## PbZr electrode on amorphous HfSiO4
r²SCAN with HSE06 band edges results
remark: a learned potential made the glass; doubtful
hole barrier: 4.744 eV

## crystalline RuTi on amorphous Al2O3 with 2 O/nm² between them
r²SCAN with HSE06 band edges results
remark: a learned potential made the glass; doubtful
hole barrier: 4.209 eV

## Bi3Lu electrode on amorphous HfO2
r²SCAN with HSE06 band edges results
remark: a learned potential made the glass; doubtful
hole barrier: 4.234 eV

## crystalline Mo3TiN4 electrode on amorphous ZrO2, with 4.5 interfacial O atoms per nm²
r²SCAN with HSE06 band edges results
remark: a learned potential made the glass; doubtful
hole barrier: 3.033 eV